First-principles data

Task: estimate the AM05 result for the Ru-Sn compound Ru13Sn3 (space group Pm-3m, no. 221) (remark: another spin order may be lower).
Answer: total magnetic moment 6.39 μB/formula unit

Q: What does r2SCAN+U give for FeInV2O8 (iron indium vanadium oxide) (space group C2/m, no. 12)?
A: The total magnetic moment is 0.00 μB/formula unit.

Q: What does DFT-r2SCAN give for the Lu-Hf-Ru compound LuHfRu2 (space group Fm-3m, no. 225)?
A: The total magnetic moment is 0.00 μB/formula unit.

Task: estimate the r2SCAN+rVV10 result for the Ti-Au compound TiAu2 (space group P2/m, no. 10) (remark: another spin order may be lower).
Answer: total magnetic moment 1.49 μB/formula unit

Task: estimate the DFT-r2SCAN result for AlBe2O2N (space group R3m, no. 160).
Answer: total magnetic moment 0.00 μB/formula unit

Task: estimate the DFT-r2SCAN result for MnLaSrSbO6 (space group P21, no. 4).
Answer: total magnetic moment 0.00 μB/formula unit

Q: What does DFT-r2SCAN give for ZrO2 (space group Pca21)?
A: The total magnetic moment is 0.00 μB/formula unit.

Task: estimate the r2SCAN+rVV10 result for Tb14As4Se15 (space group P1, no. 1) (remark: 4f moments left out).
Answer: total magnetic moment 0.00 μB/formula unit